{"compound": "Zr₂TiC₃", "space_group": "I4/mmm", "method": "PBEsol", "unit cell volume (12 atoms) [Å³]": 142.5, "volume per atom [Å³]": 11.88}
{"compound": "orpiment (As₂S₃)", "method": "r²SCAN+D3(BJ)", "unit cell volume (20 atoms) [Å³]": 472.2}
{"compound": "EuNi₉Si₂", "space_group": "I4₁/amd", "method": "r2SCAN", "unit cell volume (48 atoms) [Å³]": 581.8}
{"compound": "C₆H₈P₂O₄S", "space_group": "P2₁/m", "method": "r²SCAN+D4", "unit cell volume [Å³]": 540.9, "number of atoms in the cell": 42}
{"compound": "KNbO3", "space_group": "Amm2", "method": "PBE", "unit cell volume [Å³]": 134.2, "number of formula units Z": 2}
{"compound": "Rh₃Te₂", "space_group": "Ibam", "method": "r2SCAN", "unit cell volume (Z = 4) [Å³]": 366.4}
{"compound": "La₂GeSi₂", "space_group": "Cmcm", "method": "r2SCAN", "unit cell volume (20 atoms) [Å³]": 477.8}
{"compound": "MoSe₂", "space_group": "P6₃/mmc", "method": "HSE06+D3", "unit cell volume (6 atoms) [Å³]": 113.0}
{"compound": "Cs₂Cu₂SnSe₄", "space_group": "Ibam", "method": "HSE06", "unit cell volume (36 atoms) [Å³]": 1065}
{"compound": "InAsS₂", "space_group": "R3̄m", "method": "PBEsol", "unit cell volume (hexagonal axes, Z = 3) [Å³]": 273.3}
{"compound": "Ca4LaS5", "space_group": "I4/mmm", "method": "r2SCAN", "unit cell volume (20 atoms) [Å³]": 474.0, "volume per atom [Å³]": 23.70}
{"compound": "Ba3HfZrSnO9", "space_group": "Amm2", "method": "MACE-MPA-0 (machine-learned potential)", "unit cell volume [Å³]": 449.1, "number of atoms in the cell": 30}
{"compound": "VFeB8", "space_group": "P2/m", "method": "PBEsol", "unit cell volume (Z = 1) [Å³]": 73.34, "volume per atom [Å³]": 7.334}
{"compound": "Sc₂SeTe₂", "space_group": "R3̄m", "method": "rVV10", "unit cell volume (hexagonal axes, Z = 3) [Å³]": 420.6, "volume per atom [Å³]": 28.04}
{"compound": "HfReS₂Te₂", "space_group": "P3m1", "method": "vdW-DF", "unit cell volume (Z = 1) [Å³]": 155.4}
{"compound": "NbO₂F", "space_group": "P3m1", "method": "r2SCAN", "unit cell volume [Å³]": 196.6, "number of atoms in the cell": 12, "volume per atom [Å³]": 16.38}
{"compound": "Tb₃CrSe₆", "space_group": "Pnnm", "method": "r2SCAN", "unit cell volume (Z = 4) [Å³]": 922.0, "volume per atom [Å³]": 23.05}
{"compound": "Ta2RuCo2Ni3", "space_group": "Amm2", "method": "PBEsol", "unit cell volume [Å³]": 195.5, "number of formula units Z": 2}
{"compound": "Zn₂SSe", "space_group": "Pmn2₁", "method": "PET-OMAD-S (machine-learned potential)", "unit cell volume [Å³]": 165.9, "number of formula units Z": 2}
{"compound": "WMoSe4", "space_group": "Cm", "method": "vdW-DF2", "unit cell volume [Å³]": 281.5, "number of formula units Z": 2}
{"compound": "MgSn3C4N8", "space_group": "R-3m", "method": "HSE06", "unit cell volume (hexagonal axes, Z = 3) [Å³]": 713.5}
{"compound": "In₃GaSe₄", "space_group": "P3m1", "method": "PBE+D3(BJ)", "unit cell volume [Å³]": 225.7, "number of formula units Z": 1}
{"compound": "Sr₂Zn₂SiN₄", "space_group": "C2/c", "method": "r2SCAN", "unit cell volume (36 atoms) [Å³]": 505.4}
{"compound": "AgCd2GaS4", "space_group": "Pmn21", "method": "SCAN", "unit cell volume (Z = 2) [Å³]": 372.2}